CaMg3Zn8 in R3m by DFT (r2SCAN) => unit cell volume (hexagonal axes) 610.6 Å³, number of formula units Z 3
cubic Al₃Si in #221 by DFT (r2SCAN) => unit cell volume (4 atoms) 61.28 Å³
fluorite-type YH₂ by hybrid DFT (HSE06) => unit cell volume 139.8 Å³, number of formula units Z 4, volume per atom 11.65 Å³
trigonal CaBe₂P₂ in #164 by PET-MAD-S 1.6 (machine-learned potential) => unit cell volume (Z = 1) 80.34 Å³
rhombohedral Zn₂HfSiO₆ in #146 by SevenNet-l3i5+D3(BJ) (machine-learned potential) => unit cell volume (hexagonal axes) 302.4 Å³, number of atoms in the cell 30
hexagonal RbRh₂NbO₆ in #182 by r2SCAN+rVV10 => unit cell volume 319.0 Å³, number of formula units Z 2
monoclinic NaEr(PO₄)F in #12 by DFT (r2SCAN) => unit cell volume 375.4 Å³, number of formula units Z 4
rhombohedral Ga₂Al₂BN₅ in #160 by DFT (r2SCAN) => unit cell volume (hexagonal axes, 30 atoms) 298.3 Å³
trigonal SrMgPd₂Zn₂ in #164 by r2SCAN+SOC => unit cell volume 120.8 Å³, number of atoms in the cell 6
trigonal Pb₂SnSe₃ in #164 by LAK => unit cell volume 184.2 Å³, number of formula units Z 1
monoclinic Tl₄Si₅O₁₂ in #15 by PBE0 => unit cell volume (84 atoms) 1461 Å³
IrO2 in P42/mnm by SCAN => unit cell volume (Z = 2) 63.56 Å³
monoclinic Cd₃PbSn₂S₆ in #6 by PET-MAD-S 1.6 (machine-learned potential) => unit cell volume (Z = 1) 275.2 Å³
monoclinic CsNaZn₃O₄ in #8 by MACE-MPA-0 (machine-learned potential) => unit cell volume (Z = 2) 270.1 Å³, volume per atom 15.00 Å³
gamma-WO₃ by DFT (PBEsol) => unit cell volume (32 atoms) 439.8 Å³
orthorhombic ScTaO₄ in #65 by DFT (PBE) => unit cell volume 145.8 Å³, number of formula units Z 2
orthorhombic Co₅Al₆ in #71 by DFT (PBEsol) => unit cell volume 266.4 Å³, number of atoms in the cell 22
tetragonal Fe₇Pd in #139 by DFT (r2SCAN) => unit cell volume (Z = 2) 196.6 Å³
monoclinic VNiPd in #12 by DFT (r2SCAN) => unit cell volume 153.2 Å³, number of formula units Z 4
monoclinic SbAs₂Te₃I₃ in #12 by r2SCAN+rVV10 => unit cell volume 1194 Å³, number of atoms in the cell 36, volume per atom 33.17 Å³
orthorhombic La₂Fe₃MoC₄ in #21 by MACE-MPA-0 (machine-learned potential) => unit cell volume (20 atoms) 267.6 Å³
wurtzite HgS in P63mc by r2SCAN+rVV10 => unit cell volume 102.5 Å³, number of atoms in the cell 4, volume per atom 25.62 Å³
trigonal Cu₄ZnAl in #156 by DFT (r2SCAN) => unit cell volume 73.38 Å³, number of atoms in the cell 6
Ba2AlSnAs in P21/m by MACE-MPA-0 (machine-learned potential) => unit cell volume (Z = 2) 365.0 Å³
orthorhombic Pb₃Bi₂S₆ in #63 by optB88-vdW => unit cell volume (Z = 4) 1165 Å³
tetragonal ZrOS in P4/nmm by DFT (PBEsol) => unit cell volume (6 atoms) 80.54 Å³
orthorhombic Sr₂Pd₁₀H in #35 by DFT (r2SCAN) => unit cell volume 453.7 Å³, number of atoms in the cell 26
cubic Hf₃TiO₈ in #221 by BEEF-vdW => unit cell volume 127.5 Å³, number of formula units Z 1
trigonal YAlN₂ in #156 by DFT (PBE) => unit cell volume 172.4 Å³, number of atoms in the cell 12, volume per atom 14.37 Å³
monoclinic LiInP₂O₇ in #4 by DFT (r2SCAN) => unit cell volume (22 atoms) 278.1 Å³
Li4Si2SeS5 in Cm by DFT (PBEsol) => unit cell volume 475.5 Å³, number of formula units Z 2, volume per atom 19.81 Å³
orthorhombic PbFeO(BO₃) in #62 by BLYP => unit cell volume 388.4 Å³, number of formula units Z 4, volume per atom 13.87 Å³